crystal, space group, system, theory, remark, result
ZnMn2(PO4)2·H2O, "P21/c, no. 14", -, r²SCAN+U shifted to the HSE06 gap, -, long-wavelength limit of the optical refractive index n∞ 1.67; high-frequency dielectric constant ε∞ 2.79; index of refraction at 589 nm 1.69; birefringence in the long-wavelength limit 0.033; optical birefringence at 589 nm 0.035; constringence 64
TlInSn2Br6, "R3, no. 146", -, r²SCAN+rVV10, -, E above hull 51 meV/atom; E_coh 2.89 eV atom⁻¹; theoretical density 5.04 g/cc; formation energy per atom including spin-orbit coupling -0.780 eV atom⁻¹
ordered La2Mg0.5Zn2.5, "P4/mmm, no. 123", -, DFT-r2SCAN, -, "relative change in magnetic moment per unit volumetric strain, (dM/M)/(dV/V) 3.76; bulk modulus −V(∂P/∂V) 48.5 GPa"
Ba2TiMoO6, "Fm-3m, no. 225", -, DFT-r2SCAN, -, atomic volume 13.0 Å^3/atom
SrPdP(10-10), "P63/mmc, no. 194", "outermost layer P (out of PdP), subsurface Pd (out of PdP) and 2 Sr", DFT-r2SCAN, -, displacement of surface phosphorus atoms away from the middle of the slab -0.22 Å
CoPd2(100), "C2/m, no. 12", t_film = 4.8 Å, DFT-r2SCAN, -, theoretical band gap 0.00 eV
AgMnAs2O7, "C2, no. 5", -, r²SCAN+U, -, energy separation to the next valence band of the same spin 0.08 eV
Pr2Ir3Al, "P63/mmc, no. 194", -, DFT-PBEsol, -, ΔHf -0.73 eV atom⁻¹
V2PtGa, "P4/mmm, no. 123", -, DFT-r2SCAN, -, g(EF) 0.75 per eV per atom
BaHf(BO3)2, "R-3c, no. 167", -, DFT-r2SCAN, -, net spin moment 0.00 μ_B/atom
Ce2Mo2C3, "C2/m, no. 12", -, DFT-r2SCAN, -, real part of the relative permittivity at 633 nm 2.6; ε2 at 633 nm 17
CsNbN2(110), "Fd-3m, no. 227", "outermost layer half a plane of N, subsurface CsNbN", DFT-r2SCAN, -, surface energy γ 1.27 J/m^2
Rb2PuBr6, "Fm-3m, no. 225", -, r²SCAN+U, -, average Bader volume of Rb 31.9 Å^3; average Bader volume of Pu 18.8 Å^3; average Bader volume of Br 41.3 Å^3
Cs2NaAsF6, Fm-3m, -, DFT-PBEsol, doubtful, polycrystalline Poisson's ratio ν (Hill average) 0.276; aggregate shear-wave velocity VS 2.098 km s⁻¹; elastic Debye temperature θD 268.9 K
Tl2HgUBr6, "P1, no. 1", -, r²SCAN+U, -, valence-band effective DOS at 300 K 1.9e+20 cm⁻³; energy separation to the next valence band of the same spin 0.01 eV; absolute VBM↑–VBM↓ separation 0.24 eV
Zn3Al, R-3m, on the lattice of Au3Al, HSE12s, -, theoretical band gap 0.00 eV